DFT results

Formula	Space group	System	expt.	Method	Remark	Result
BaLaPd4Ge2Si2	P4/mmm, tetragonal	-	-	PBEsol, harmonic	-	top-to-bottom frequency ratio of the lowest-lying gap in the PBEsol phonon spectrum (1 when there is no gap) 1.18; E_ZPE from PBEsol phonons 27.2 meV atom⁻¹; phonon entropy at 298 K calculated with the PBEsol functional 384 J/(mol K)
TaMoN	P4/nmm, tetragonal	-2% axial strain in the [001] direction	-	PBEsol+DMFT	-	Sommerfeld coefficient γ 1.884 mJ/(mol K²)
Sc2Pd2Sn	P4/mbm	(100) surface, 3.7 Å film	-	PBEsol+DMFT	-	Sommerfeld coefficient γ 4.875 mJ/(mol K²)
MgAgP	P4/nmm, tetragonal	-	-	r²SCAN	-	minimum optical phonon frequency ω_min at the Γ point (imaginary modes negative) 50.72 cm⁻¹; mean coefficient of linear thermal expansion at T = 300 K 23.16 10⁻⁶/K; α⊥c(300 K) 31.92 10⁻⁶/K; linear thermal expansivity along c at 300 K 5.639 10⁻⁶/K; mode-averaged Grüneisen parameter at T = 300 K 2.706; Cp at 300 K 74.40 J/(mol K)
Ir3Fe	Cmcm, orthorhombic	+2% (001) biaxial strain	-	PBEsol+DMFT	-	Sommerfeld coefficient γ 20.312 mJ/(mol K²)
rutile VO2	P4_2/mnm, tetragonal	-	-	PBEsol+DMFT	-	Sommerfeld coefficient γ 20.790 mJ/(mol K²)
Sc3RhGaAl2Si2	Amm2	-	-	r²SCAN	-	E_hull 0.0 meV atom⁻¹; cohesive energy per atom 4.98 eV atom⁻¹; DOS at the Fermi level 0.30 per eV per atom; bare electronic specific heat coefficient γ 6.39 mJ/(mol K²); crystal density 4.57 g/cm3
Sc6Ru5Zn	Immm, orthorhombic	-	-	r²SCAN	-	E_hull 0.0 meV atom⁻¹; cohesive energy per atom 5.35 eV atom⁻¹; DOS at the Fermi level 0.49 per eV per atom; bare electronic specific heat coefficient γ 13.8 mJ/(mol K²); crystal density 7.03 g/cm3
amorphous Si0.57Al0.24Zr0.1B0.09O1.427N0.272	-	-	-	r2SCAN+rVV10	a learned potential made the glass	S_vib at T = 300 K 1.67 k_B per atom; zero-point energy (ZPE) 101 meV atom⁻¹
HfMoS2Te2	P3m1	-	-	PBEsol+DMFT	-	Sommerfeld coefficient γ 5.088 mJ/(mol K²)
Mn2CuSnGe	Pmma, orthorhombic	-	-	r²SCAN	-	E_hull 75 meV atom⁻¹; cohesive energy per atom 3.55 eV atom⁻¹; DOS at the Fermi level 0.40 per eV per atom; bare electronic specific heat coefficient γ 4.70 mJ/(mol K²); crystal density 7.54 g/cm3; formation enthalpy with spin-orbit coupling -0.046 eV atom⁻¹
RbBO2	R-3c, rhombohedral	-	heat capacity = 74.1 J/(mol K) (298 K)	r²SCAN	-	molar heat capacity at constant volume at 50 K 24.0 J/(mol K); molar heat capacity at constant volume at 100 K 40.8 J/(mol K); molar heat capacity at constant volume at 200 K 55.6 J/(mol K); molar heat capacity at constant volume at 298 K 66.0 J/(mol K); molar heat capacity at constant volume at 600 K 84.4 J/(mol K); molar heat capacity at constant volume at 1000 K 92.8 J/(mol K)
VSn2PtSe8	P3m1	-0.8% uniaxial strain along [0001]	-	PBEsol+DMFT	-	Sommerfeld coefficient γ 64.33 mJ/(mol K²)
Cu2TiSb	P4/mmm, tetragonal	-	-	r²SCAN	-	E_hull 120 meV atom⁻¹; cohesive energy per atom 3.92 eV atom⁻¹; DOS at the Fermi level 0.42 per eV per atom; bare electronic specific heat coefficient γ 3.96 mJ/(mol K²); crystal density 8.05 g/cm3; formation enthalpy with spin-orbit coupling -0.162 eV atom⁻¹
Sc4Mg3Ag2	C2/m	-	-	r²SCAN	-	E_hull 98 meV atom⁻¹; cohesive energy per atom 3.04 eV atom⁻¹; DOS at the Fermi level 0.69 per eV per atom; bare electronic specific heat coefficient γ 14.67 mJ/(mol K²); crystal density 3.96 g/cm3
LaY2Mg3RhIr2	Amm2, orthorhombic	-	-	r²SCAN	-	E_hull 13 meV atom⁻¹; cohesive energy per atom 4.78 eV atom⁻¹; DOS at the Fermi level 0.54 per eV per atom; bare electronic specific heat coefficient γ 11.34 mJ/(mol K²); crystal density 7.66 g/cm3; formation enthalpy with spin-orbit coupling -0.653 eV atom⁻¹
Zr2TiN3	Immm, orthorhombic	-	-	PBEsol+DMFT	-	Sommerfeld coefficient γ 6.324 mJ/(mol K²)
UOS	P4/nmm	-	density = 9.644 g/cm³ (tetragonal)	r²SCAN	-	E_hull 0.0 meV atom⁻¹; cohesive energy per atom 6.58 eV atom⁻¹; DOS at the Fermi level 0.03 per eV per atom; bare electronic specific heat coefficient γ 0.24 mJ/(mol K²); crystal density 9.52 g/cm3; formation enthalpy with spin-orbit coupling -2.811 eV atom⁻¹
AmV2(P2O7)2	P-1, triclinic	-	-	r2SCAN+U	-	E_hull 20 meV atom⁻¹; DOS at the Fermi level 0.29 per eV per atom; bare electronic specific heat coefficient γ 14.3 mJ/(mol K²); crystal density 4.47 g/cm3; formation enthalpy with spin-orbit coupling -2.649 eV atom⁻¹
La8CoRh2Au	P2/m, monoclinic	-	-	r²SCAN	-	E_hull 84 meV atom⁻¹; cohesive energy per atom 4.61 eV atom⁻¹; DOS at the Fermi level 0.78 per eV per atom; bare electronic specific heat coefficient γ 22.0 mJ/(mol K²); crystal density 6.87 g/cm3; formation enthalpy with spin-orbit coupling -0.411 eV atom⁻¹
Y4ZnAl12	Im-3m	-	-	r²SCAN	-	E_hull 56 meV atom⁻¹; cohesive energy per atom 3.99 eV atom⁻¹; DOS at the Fermi level 0.38 per eV per atom; bare electronic specific heat coefficient γ 15.3 mJ/(mol K²); crystal density 3.80 g/cm3
amorphous Fe74Si10B16	-	-	-	r²SCAN	a learned potential made the glass	S_vib at T = 300 K 2.98 k_B per atom; zero-point energy (ZPE) 48.8 meV atom⁻¹
NbMn4Ga	F-43m, cubic	-	-	r²SCAN	-	E_hull 163 meV atom⁻¹; cohesive energy per atom 3.70 eV atom⁻¹; DOS at the Fermi level 0.77 per eV per atom; bare electronic specific heat coefficient γ 10.92 mJ/(mol K²); crystal density 7.86 g/cm3
LiPrSn	P6_3mc, hexagonal	-	-	r²SCAN	4f levels left out	E_hull 0.0 meV atom⁻¹; DOS at the Fermi level 0.19 per eV per atom; bare electronic specific heat coefficient γ 1.32 mJ/(mol K²); crystal density 5.72 g/cm3; formation enthalpy with spin-orbit coupling -0.770 eV atom⁻¹
La3CuSnS7	P6_3, hexagonal	-	-	r²SCAN	-	phonon entropy Sph(50 K) 46 J/(mol K); phonon entropy Sph(100 K) 136 J/(mol K); phonon entropy Sph(200 K) 287 J/(mol K); phonon entropy Sph(298 K) 394 J/(mol K); phonon entropy Sph(600 K) 593 J/(mol K); phonon entropy Sph(1000 K) 744 J/(mol K)
K2AgCaBr5	Cmc21	-	-	r2SCAN+rVV10	-	molar heat capacity at constant volume at 50 K 123.3 J/(mol K); molar heat capacity at constant volume at 100 K 184.5 J/(mol K); molar heat capacity at constant volume at 200 K 212.4 J/(mol K); molar heat capacity at constant volume at 298 K 218.7 J/(mol K); molar heat capacity at constant volume at 600 K 223.2 J/(mol K); molar heat capacity at constant volume at 1000 K 224.1 J/(mol K)
amorphous Ge12Sb11Te72Se5	-	-	-	r2SCAN+rVV10	a learned potential made the glass	S_vib at T = 300 K 5.95 k_B per atom; zero-point energy (ZPE) 18.1 meV atom⁻¹
Cs3Lu2Cl9	R-3c, rhombohedral	-	-	r2SCAN+rVV10	-	molar heat capacity at constant volume at 50 K 168 J/(mol K); molar heat capacity at constant volume at 100 K 259 J/(mol K); molar heat capacity at constant volume at 200 K 319 J/(mol K); molar heat capacity at constant volume at 298 K 335 J/(mol K); molar heat capacity at constant volume at 600 K 346 J/(mol K); molar heat capacity at constant volume at 1000 K 347 J/(mol K)
LiBC	P6_3/mmc, hexagonal	-	-	r²SCAN	-	ρ(300 K) 2.13 g/cm3; static bulk modulus 129 GPa; bulk modulus of elasticity at 0 K 124 GPa; bulk modulus of elasticity at 300 K 122 GPa; Cp(300 K) 40.2 J/(mol K); gravimetric heat capacity (T = 300 K) 1.35 J/g·K
CoCu3 (010) surface	C2/m, monoclinic	3.7-Å-thick slab	-	PBEsol+DMFT	-	Sommerfeld coefficient γ 51.24 mJ/(mol K²)
Ni3Sn4 in which Zn and Pb respectively replace 4 of 9 Ni and 2 of 12 Sn atoms	-	-	-	r²SCAN	it fails the test of stability	relative volume of formation -6.24 %; formation energy relative to the pure elements -0.0667 eV/atom; energy relative to competing phases 0.0873 eV/atom
HfZr2Co2Pd2As4	Pm, monoclinic	-	-	r²SCAN	-	E_hull 36 meV atom⁻¹; cohesive energy per atom 5.06 eV atom⁻¹; DOS at the Fermi level 0.32 per eV per atom; bare electronic specific heat coefficient γ 8.4 mJ/(mol K²); crystal density 8.82 g/cm3; formation enthalpy with spin-orbit coupling -0.799 eV atom⁻¹